Calculated properties

KO₁₂P₄Rh (space group C2/m); r2SCAN shifted to the HSE06 gap; refractive index for 589 nm light polarised at an angle of 34° to the a-axis: 1.60; refractive index n_b at 589 nm: 1.60; refractive index n for 589 nm light polarised at 22° to the c axis: 1.67
La₂PdSn₄ (space group Amm2); r²SCAN; formation energy per atom: -0.80 eV/atom
BaPo (space group Fm-3m); r2SCAN+rVV10; compression modulus: 29 GPa
Ca₂N₂Zn (space group I4/mmm), native calcium interstitial; r2SCAN with HSE06 band edges (remark: further charges may be stable); full width at half maximum of the emission band at 300 K for electron capture at charge +2: 0.35 eV
LaN₃Zn₃ (space group P6₃/mmc), aluminum replacing zinc (4-fold site), 1/18 substitution; PBEsol (remark: doubtful); total spin magnetic moment of the cell: 0.250 μ_B; max. atomic spin moment m_s: 0.032 μ_B
Nb4Ni2In5 (space group P2/m); r²SCAN; EFG V_zz (Ni): 1.83 ×10²¹ V/m²; η_Q(Ni): 0.16; absolute value of eQV_zz/h at the nickel nucleus: 7.15 MHz; highest ν_NQR(Ni): 3.59 MHz
BaBi₂Mo₄O₁₆ (space group C2/c); r²SCAN; shear modulus: 26.5 GPa; Young's modulus E: 66.5 GPa; ν: 0.25; D_calc: 5.93 g/cc; bulk modulus: 43.4 GPa; universal anisotropy index (5G_V/G_R + K_V/K_R − 6): 0.29
Fr₂H₅Na₃ (space group C2/m); r²SCAN; m_e*: 0.55 mₑ
Ge₂STe₃ (space group Cm), biaxial ε_∥ = +1.6%, (001) plane; r2SCAN+D3(BJ) (remark: doubtful: a label or description may not fit the structure that was computed); strain component in the direction normal to (001): 0.171 %
B₄HfLa (space group P6/mmm); r²SCAN; compression modulus: 180 GPa
FeLa₄Sb₂Se₁₀ (space group Pbcm); PBE+U; calculated min. direct gap: 1.17 eV
AuInSn (space group P4₂/mmc); r²SCAN; mean Bader basin volume V_Bader of Au: 26.1 Å^3; mean Bader basin volume V_Bader of In: 22.5 Å^3; mean Bader basin volume V_Bader of Sn: 24.8 Å^3
PtPo (space group R-3m); r2SCAN+rVV10; DOS at E_F with SOC: 0.48 per eV per atom
PrB₆(111) (Pm3̄m)/YPO₄(110) (I4₁/amd) junction; r2SCAN+rVV10; smallest cross-interface atomic separation: 1.72 Å; interface dipole potential: 0.337 eV
Ga₂Sc₅Sn (space group I4/mcm); r²SCAN; volume dependence of the magnetic moment, ∂ln m/∂ln V: 0.66; bulk modulus: 75.4 GPa
AuRb (space group P6₃/mmc), (101̄0) facet; r²SCAN; surface semi-local DFT ionization potential (IP): 5.12 eV; surface EA (semi-local DFT): 2.06 eV
Ba2NpCl8 (space group C2/m); r2SCAN+rVV10; electron effective mass along c: 9.9 mₑ; m_e*[010]: 11 mₑ
NaSr3TaS6 (space group R-3c); r²SCAN; m_e*: 0.88 mₑ
Sc3MgRh4 (space group R-3m); r²SCAN; total magnetic moment per atom: 0.00 μB per atom
CNZr₂ (space group R3̄m), start: r²SCAN; G0W0 from r2SCAN; G_0W_0(r²SCAN) QP spectral weight Z at the Fermi energy: 0.74; quasiparticle band narrowing at the Fermi energy (G₀W₀ on top of r²SCAN): -4 %; G0W0 occupied bandwidth (r2SCAN starting point): 6.99 eV
Ni₄Pd (space group R3̄m), double counting: fixed, bands: pbesol, kelvin: 600; PBEsol+DMFT at 600 K with a fixed double counting; smaller of the magnetic-ion shares of the valence and conduction band edge states in DMFT, taken as 0 when no gap exists or a wide band sets it: 0.00 %
NaCu2NbS4 (space group Ama2); r2SCANh; total magnetic moment per atom: 0.00 μB per atom
Ba₄MgS₅ (space group R3̄m); PBEsol; C13: 37.71 GPa; C33: 79.00 GPa; C44: 34.87 GPa; ν_H: 0.307; polycrystalline longitudinal sound velocity: 4.310 km s⁻¹; speed of sound (shear waves, polycrystal): 2.275 km s⁻¹
Ca₄LaSe₈Y₃ (space group R3̄m); r2SCAN+rVV10; volume: 25.1 Å³ per atom